Formula & Space group & Case & Method & Substitution energy [eV] \\
\hline
TiZrCN & P4mm & $\mathrm{Cl_{C}}$ defect (next to 5 Ti and 1 Zr), 1 of 8 replaced & PET-OMat-S (machine-learned potential) & 0.6 \\